r2SCAN meta-GGA gives VFeAs2 [Pmc21] an E_hull of 37 meV/atom, a crystal binding energy relative to isolated atoms of 4.11 eV per atom, a density of states at the Fermi level of 0.40 per eV per atom, a bare linear specific-heat coefficient γb of 3.72 mJ/(mol K²) and a ρ_calc of 6.87 g/cc.
r2SCAN meta-GGA predicts that Rb3Pt2O6 [R-3] has an E_hull of 0.0 meV/atom, a crystal binding energy relative to isolated atoms of 3.92 eV per atom, a density of states at the Fermi level of 0.20 per eV per atom, a bare linear specific-heat coefficient γb of 5.1 mJ/(mol K²), a ρ_calc of 6.17 g/cc and a formation enthalpy with spin-orbit coupling of -1.160 eV per atom.